Simulation summary

| crystal | space group | method | avg. Bader vol. (K) [Å³] | avg. Bader vol. (Pb) [Å³] | avg. Bader vol. (Th) [Å³] | avg. Bader vol. (S) [Å³] |
|---|---|---|---|---|---|---|
| K$_{2}$PbThS$_{4}$ | P2/m, monoclinic | r²SCAN+rVV10 | 21.3 | 25.0 | 21.3 | 34.0 |